rev-vdW-DF2 gives ZnTe (P$\bar{3}$m1) a unit-cell volume of 113.1 Å³ and a number of formula units Z of 2. r²SCAN+D4 gives CdP2O6N2H6 (P-3) a unit-cell volume (17 atoms) of 156.4 Å³. EAM (force field) gives FePtPd6Ni8 (Cmmm) a unit-cell volume of 408.0 Å³ and a number of formula units Z of 2. DFT (r2SCAN) gives Ag$_{3}$SnI$_{2}$F$_{6}$ (C2/m) a unit-cell volume of 472.1 Å³, a number of atoms in the cell of 24 and a volume per atom of 19.67 Å³. DFT (r2SCAN) gives In$_{3}$WTe$_{2}$ (I4/mmm) a unit-cell volume of 348.9 Å³ and a number of atoms in the cell of 12. DFT (r2SCAN) predicts that BaMgGa4 (P6/mmm) has a unit-cell volume of 137.1 Å³, a number of formula units Z of 1 and a volume per atom of 22.85 Å³. DFT-PBEsol gives cubic double perovskite Sr$_{2}$CrMoO$_{6}$ a unit-cell volume of 466.0 Å³ and a number of formula units Z of 4. GFN1-xTB (tight binding) predicts that Ga$_{7}$NAs$_{6}$ (R3m) has a unit-cell volume (hexagonal axes, Z = 3) of 938.8 Å³. r²SCAN+D3(BJ) predicts that LuTiSbO6 (P312) has a unit-cell volume of 108.2 Å³ and a number of formula units Z of 1. MACE-MPA-0 (machine-learned potential) gives LaSc2BO6 (R32) a unit-cell volume (hexagonal axes, Z = 3) of 369.0 Å³. DFT-PBE gives Na$_{2}$LiAlF$_{6}$ (Fm$\bar{3}$m) a unit-cell volume of 447.6 Å³ and a number of formula units Z of 4. r²SCAN+rVV10 gives Cs$_{2}$GeO$_{2}$Se (P2$_{1}$/c) a unit-cell volume (24 atoms) of 648.0 Å³ and a volume per atom of 27.00 Å³. HSE12s predicts that Fe$_{2}$Si (P$\bar{3}$m1) (remark: doubtful) has a unit-cell volume (Z = 2) of 76.24 Å³. hybrid DFT (HSE06) predicts that La2CuTiO6 (P21/m) has a unit-cell volume (Z = 4) of 491.6 Å³. r²SCAN+U gives NaCo₂O₄ (P-1) a unit-cell volume of 150.6 Å³ and a number of atoms in the cell of 14. N12 gives Ti$_{2}$WAl$_{3}$ (Cmmm) a unit-cell volume (12 atoms) of 186.0 Å³. DFT-PBEsol gives NaLuO$_{2}$ (P6$_{3}$/mmc) a unit-cell volume (Z = 2) of 105.7 Å³. PET-MAD-S 1.6 (machine-learned potential) predicts that La$_{3}$Al$_{4}$ (Immm) (remark: doubtful: it relaxed to a cell whose proportions differ from the given one's by over 8%) has a unit-cell volume of 378.4 Å³ and a number of formula units Z of 2. DFT (r2SCAN) predicts that K$_{2}$V$_{3}$O$_{8}$ (P1) has a unit-cell volume of 207.9 Å³ and a number of atoms in the cell of 13. MS0 predicts that LiSrBi (P4/nmm) has a unit-cell volume (6 atoms) of 175.2 Å³ and a volume per atom of 29.20 Å³. r²SCAN+rVV10 gives Sr3As4 (Fdd2) a unit-cell volume of 1584 Å³ and a number of formula units Z of 8. DFT-PBE predicts that wurtzite InSb (P63mc) has a unit-cell volume (4 atoms) of 146.0 Å³. PET-MAD-S 1.6+D3(BJ) (machine-learned potential) predicts that Rb$_{2}$KNaPb$_{4}$Sb$_{4}$ (Cm) has a unit-cell volume (24 atoms) of 884.3 Å³. DFT-PBEsol predicts that HfWTi$_{2}$O$_{8}$ (Pmmm) has a unit-cell volume (Z = 1) of 134.1 Å³ and a volume per atom of 11.17 Å³. DFT (r2SCAN) gives BaCaSe$_{6}$ (Amm2) a unit-cell volume of 502.5 Å³, a number of formula units Z of 2 and a volume per atom of 31.40 Å³. DFT (r2SCAN) predicts that Ba$_{2}$Ga$_{3}$Ge (Fmmm) has a unit-cell volume (Z = 8) of 1359 Å³ and a volume per atom of 28.32 Å³. DFT-PBEsol predicts that Rb$_{2}$SBr$_{3}$I$_{3}$ (R3m) has a unit-cell volume (hexagonal axes, Z = 3) of 928.3 Å³. DFT (r2SCAN) predicts that Co$_{4}$Zn$_{5}$Ge$_{3}$ (P4mm) has a unit-cell volume (12 atoms) of 164.0 Å³ and a volume per atom of 13.67 Å³. r²SCAN-L gives ZrTiNb$_{2}$Si$_{2}$ (P4mm) a unit-cell volume of 104.4 Å³ and a number of atoms in the cell of 6. DFT (r2SCAN) predicts that Sc$_{4}$MoSnB$_{8}$Sb (P3m1) has a unit-cell volume of 185.9 Å³, a number of formula units Z of 1 and a volume per atom of 12.39 Å³. vdW-DF3-opt2 gives IrSn2 (Fm-3m) a unit-cell volume (Z = 4) of 261.6 Å³ and a volume per atom of 21.80 Å³. optB88-vdW gives Na$_{2}$ZnSn$_{2}$S$_{6}$ (Fdd2) a unit-cell volume (88 atoms) of 2255 Å³.